## Nb6SnSb (space group Pm-3, cubic)
DFT-r2SCAN results
unscreened plasma energy of free electrons: 3.06 eV
lowest plasmon: 20.29 eV
sunlight absorbed by an opaque piece: 40 %
daylight through a 10 nm film: 17 %
mean interband ε2 from 800 to 2500 nm: 46

## La4NbZrO10 (space group Amm2)
MACE-MPA-0 (machine-learned potential) results
volume: 17.7 Å³/atom

## NaAu5Zn (space group I-4m2, tetragonal)
DFT-r2SCAN results
density: 13.85 g/cm³
mean distance to the nearest neighbour: 2.777 Å
lattice constant a: 6.959 Å
lattice constant c: 5.316 Å
mean distance from the Na site to its 12 nearest neighbours: 3.190 Å

## LaNiRuB2(101) surface (space group I-4m2, tetragonal), outermost layer B, subsurface Ru
DFT-r2SCAN results
work function: 4.63 eV

## a-Si40N40O20, substitutional tellurium impurity at the silicon site (Te_{Si})
DFT-HSE06 results
remark: this method failed its lab check in oxides; a learned potential made the glass; the carrier often lies away from the defect
standard deviation over sites of the transition level above valence band (+1/0): 0.33 eV

## HfTi4Te10 (space group P-3m1, trigonal), neutral tellurium vacancy (V_{Te}) (site 5 of 5), simulation box of 45 atoms
optB88-vdW results
density of states within about 0.4 eV of the Fermi level: 0.564 states/eV per atom

## EuRu2Si2 (space group I4/mmm)
DFT-r2SCAN results
highest mode slope: 2.7 cm-1/GPa
highest mode Gruneisen parameter: 0.72
least Gruneisen parameter of modes from 50 cm-1: 0.63
bulk modulus: 107 GPa

## AlHfTaO6 (space group P4_2nm, tetragonal), with the lattice vectors of ScHfTaO6
DFT-r2SCAN results
mean distance to the nearest neighbour: 2.003 Å
mean distance from the Al site to its 6 nearest neighbours: 2.015 Å

## NiV(BO3)2 (space group P-1, triclinic), 600 K
r²SCAN+U results
frequency below which heat is carried in 100 nm grains (50%): 140 cm-1
frequency below which heat is carried in 100 nm grains (90%): 337 cm-1

## wurtzite gallium mononitride (space group P6_3mc, hexagonal)
DFT-HSE06 results
calculated least direct gap: 3.20 eV
calculated band gap with spin-orbit coupling: 3.20 eV
measured: band gap = 3.4 eV (wurtzite, at Γ), band gap = 3.5 eV (hexagonal, 0 K)

## HfZr4Ag (space group P4/mmm)
DFT-r2SCAN results
unscreened plasma energy of free electrons: 3.81 eV
least unscreened plasma energy over polarisations: 2.80 eV
lowest plasmon: 15.90 eV
plasmonic quality −ε1/ε2 at 633 nm: 0.32
sunlight absorbed by an opaque piece: 37 %
daylight through a 10 nm film: 23 %

## Zr2Ta3Ru (space group P6_3/mmc, hexagonal)
DFT-r2SCAN results
quadrupole coupling size (Ta): 725 MHz
highest NQR line (Ta): 154 MHz
field gradient Vzz (Ru): 4.94 ×10²¹ V/m²
field gradient's asymmetry (Ru): 0.00
quadrupole coupling size (Ru): 54.9 MHz
highest NQR line (Ru): 16.5 MHz

## NiPt2O2(AsO4) (space group C2/c)
r²SCAN+U results
quadrupole coupling size (As): 137 MHz
highest NQR line (As): 70.3 MHz

## BaLaCuS3 (space group Pnma, orthorhombic)
r²SCAN+rVV10 shifted to the HSE06 gap results
calculated onset above band gap: 0.37 eV
onset of direct absorption at 10 per μm: 3.37 eV
direct absorption at 589 nm: 0.39 per μm
efficiency of an ideal solar cell 0.5 μm thick by direct absorption: 13.0 %

## MoMn3Al2C2 (space group P3m1, trigonal)
DFT-r2SCAN results
remark: the magnetic order is undecided
magnetic moment: 0.00 μB/atom

## Y2MnZnC (space group P4/mmm, tetragonal)
DFT-r2SCAN results
remark: metallic, and in good metals electrons carry most of the heat
bulk over shear modulus: 1.39
longitudinal sound speed: 5.65 km/s
transverse sound speed: 3.42 km/s
mean sound speed: 3.78 km/s
Debye temperature: 421 K
minimum lattice thermal conductivity: 0.97 W/(m K)